monoclinic RbBeSbTe$_3$ (#11) by r²SCAN+rVV10 → absolute value of the nuclear quadrupole coupling constant of beryllium 0.131 MHz, highest NQR transition frequency for Be 0.068 MHz, main component V$_{zz}$ of the EFG tensor at Sb 3.49 ×10²¹ V/m², asymmetry parameter of the electric field gradient at Sb 0.96, absolute value of the nuclear quadrupole coupling constant of antimony 45.8 MHz, highest NQR transition frequency for Sb 12.2 MHz